Calculated properties

DFT (PBEsol) run on Ag2SnPbTe4 (Fmm2) finished: conventional cell volume (32 atoms) = 1130 Å³, volume per atom = 35.30 Å³
SG4 run on HfSnO3 (R3m) finished: conventional cell volume (hexagonal axes, 15 atoms) = 210.6 Å³
HSE06+D3 run on Ba2ZnSi2O7 (C2/c) finished: conventional cell volume (48 atoms) = 695.5 Å³
r²SCAN+D3(BJ) run on As5P3 (P1) finished: conventional cell volume (Z = 1) = 175.5 Å³
r²SCAN+rVV10 run on Ta2MnSe2S4 (Cc) finished: conventional cell volume (Z = 4) = 716.4 Å³
r2SCAN meta-GGA run on MnV4N5 (Cmcm) finished: conventional cell volume = 344.4 Å³, number of formula units Z = 4
MACE-MPA-0 (machine-learned potential) run on SnZn2SiAs4 (I-42m) finished: conventional cell volume = 386.6 Å³, number of formula units Z = 2
MACE-MPA-0 (machine-learned potential) run on IrPt5 (P4/mmm) finished: conventional cell volume = 92.72 Å³, number of atoms in the cell = 6, volume per atom = 15.45 Å³
r2SCAN meta-GGA run on Tl3SbBr6 (Fm-3m) finished: conventional cell volume = 1589 Å³, number of formula units Z = 4
HSE06 hybrid DFT run on atokite (SnPd3) finished: conventional cell volume = 64.26 Å³, number of atoms in the cell = 4
r2SCAN meta-GGA run on NiRu2Sc3 (P4/mmm) finished: conventional cell volume (Z = 1) = 96.35 Å³
DFT (PBEsol) run on AlCu2Ru (F-43m) finished: conventional cell volume = 199.2 Å³, number of atoms in the cell = 16
PET-OMat-S (machine-learned potential) run on WV2HfO10 (P4) finished: conventional cell volume (Z = 1) = 195.7 Å³, volume per atom = 13.98 Å³
DFT (PBEsol) run on M'-TaYbO4 finished: conventional cell volume (Z = 2) = 139.8 Å³
PET-MAD-S 1.6 (machine-learned potential) run on CuRh8 (I4/mmm) finished: conventional cell volume (18 atoms) = 244.2 Å³
MACE-MPA-0+D3(BJ) (machine-learned potential) run on GaSbO4 (C2/m) finished: conventional cell volume = 302.0 Å³, number of formula units Z = 4, volume per atom = 12.58 Å³
LAK run on MgGeN2 (I-42d) finished: conventional cell volume (Z = 4) = 192.3 Å³
r2SCAN meta-GGA run on Ta2SC (P6_3/mmc) finished: conventional cell volume (Z = 2) = 109.7 Å³, volume per atom = 13.71 Å³
DFT (PBEsol) run on ZrRuAl (P-62m) finished: conventional cell volume (9 atoms) = 149.9 Å³, volume per atom = 16.66 Å³
PET-OMAD-S (machine-learned potential) run on Ga4Al4NP7 (Cm) finished: conventional cell volume (Z = 2) = 606.6 Å³
r2SCAN meta-GGA run on HfB12 (Fm-3m) finished: conventional cell volume (52 atoms) = 400.9 Å³
r2SCAN meta-GGA run on Ag3NaS2 (Fd-3m) finished: conventional cell volume = 1910 Å³, number of atoms in the cell = 96, volume per atom = 19.90 Å³
optB86b-vdW run on NbTe4 (P4/mcc) finished: conventional cell volume (10 atoms) = 293.1 Å³
PET-OMat-S (machine-learned potential) run on Ga3N2As (I-4m2) finished: conventional cell volume (12 atoms) = 181.7 Å³
optB86b-vdW run on InSbO2 (R-3m) finished: conventional cell volume (hexagonal axes, 12 atoms) = 195.0 Å³
DFT-LDA run on BSeF (R3m) finished: conventional cell volume (hexagonal axes) = 135.9 Å³, number of formula units Z = 3
DFT-LDA run on Ca4RbKCs2Sb4 (I4mm) finished: conventional cell volume = 920.8 Å³, number of atoms in the cell = 24
SevenNet-0 (machine-learned potential) run on NaLiNb2O6 (R3) finished: conventional cell volume (hexagonal axes) = 376.7 Å³, number of atoms in the cell = 30
r2SCAN meta-GGA run on Mg2AgAl (P63/mmc) finished: conventional cell volume (8 atoms) = 153.3 Å³
r2SCAN meta-GGA run on Np2MnNa3N6 (C2/m) finished: conventional cell volume = 320.4 Å³, number of atoms in the cell = 24
PET-OMat-S (machine-learned potential) run on Cd6K3Rb3AsP5 (P31m) finished: conventional cell volume = 549.0 Å³, number of formula units Z = 1, volume per atom = 30.50 Å³
r2SCAN meta-GGA run on Zn7Au4Sr3 (C2/m) finished: conventional cell volume (28 atoms) = 580.2 Å³